Computed values

According to r²SCAN, Al2La3Ge2 (C2/m) has a permittivity at 633 nm (ε1) of 5.2 and a permittivity at 633 nm (ε2) of 19.
According to r²SCAN, AgScSnS3 (Pnma) has a mean electron mass of 1.10 electron masses.
At the r2SCAN+D4 level, germanium difluoride (P212121) shows an energy of formation of -2.20 eV per atom. As measured, it has a formation enthalpy of -157.3 kcal/mol, or -2.274 eV/atom (single crystal, 298 K, fluorine bomb calorimetry).
According to LDA, Al3Sc2Ge2 (C2/m) has a density of states within about 0.4 eV of the Fermi level of 0.300 states/eV per atom.
According to r2SCAN+rVV10 and r2SCAN, Rb2As3 (Fmmm) has an electron Frohlich coupling of 1.68, an electron polaron binding of 23 meV, an electron polaron mass of 0.93 m_e, a hole Frohlich coupling of 1.55, a hole polaron binding of 21 meV and a hole polaron mass of 0.76 m_e.
At the r²SCAN level, In2Sr5N4 (Cmce) (remark: metallic, and in good metals electrons carry most of the heat) shows a bulk over shear modulus of 1.53, a longitudinal sound speed of 4.72 km/s, a transverse sound speed of 2.79 km/s, a mean sound speed of 3.09 km/s, a Debye temperature of 327 K and a minimum lattice thermal conductivity of 0.72 W/(m K).
At the r2SCAN with spin–orbit coupling level, conduction-band electrons in barium trisulfide (P-421m) shows a highest power factor over relaxation time (300 K) of 8.2 ×10¹⁰ W/(m K² s), a highest power factor over relaxation time (600 K) of 27 ×10¹⁰ W/(m K² s) and a highest power factor over relaxation time (900 K) of 46 ×10¹⁰ W/(m K² s).
At the r²SCAN level, In2MnSc6 (P-62m) shows an electrons per atom (filled shells, Sc 3d) of 1.8, a band centre from the Fermi level (filled shells, Sc 3d) of -1.23 eV, an electrons per atom (filled shells, Mn 3d) of 5.6, a band centre from the Fermi level (filled shells, Mn 3d) of -3.08 eV, an electrons per atom (filled shells, In 5s) of 1.3 and a band centre from the Fermi level (filled shells, In 5s) of -5.72 eV.
According to r²SCAN, InLaGe (Cmcm) has a field gradient Vzz (La) of -1.60 ×10²¹ V/m², a field gradient's asymmetry (La) of 0.88, a quadrupole coupling size (La) of 7.97 MHz, a highest NQR line (La) of 1.57 MHz, a field gradient Vzz (In) of -11.9 ×10²¹ V/m² and a field gradient's asymmetry (In) of 0.33.
According to r2SCAN+rVV10 shifted to the HSE06 gap, Pd2AgF11 (Ibam) has a refractive index at 589 nm (along a) of 1.96, a refractive index at 589 nm (along b) of 1.72 and a refractive index at 589 nm (along c) of 0.30.
At the r²SCAN level, PtCaSr2Ba (P4/mmm) shows a field gradient's asymmetry (Ca) of 0.00, a quadrupole coupling size (Ca) of 4.35 MHz and a highest NQR line (Ca) of 0.933 MHz.
According to r2SCAN+rVV10, SnIrS3 (P21/m) has a permittivity at 633 nm (ε1) of 10 and a permittivity at 633 nm (ε2) of 16.
According to r2SCAN+U, MnZnY2O6 (P21/c) (T = 300 K) has a frequency below which heat is carried (50%) of 68 cm-1 and a frequency below which heat is carried (90%) of 202 cm-1.
According to r²SCAN, AlB2-type magnesium diboride (T = 600 K) (remark: metallic, and in good metals electrons carry most of the heat; by r2SCAN, their part is 110 W/(m K) at 300 K; the lattice part leaves out scattering by electrons, so may be too high) has a lattice thermal conductivity of 26 W/(m K), an isotopically pure lattice thermal conductivity of 30 W/(m K), a lattice thermal conductivity in 100 nm grains of 21 W/(m K), a lattice thermal diffusivity of 6.9 mm²/s, an isochoric heat capacity of 3.83 MJ/(m³ K) and a heat capacity weighted anharmonic linewidth percent of frequency of 1.4.
According to LDA, AuAgCs2Te2 (P-6m2) (-0.5% strain applied along the [0001] axis) has an energy relative to the unstrained cell of 0.100 meV/atom and a uniaxial stress, positive in tension of -0.170 GPa.
At the r²SCAN level, SnIn2Ti (P2/m) shows a largest atomic moment of 0.79 μB, a magnetisation of 0.00 T, a size of the spin polarisation at Fermi level of 0.00 % and a lead of parallel spins over the best other order of -24 meV per magnetic atom.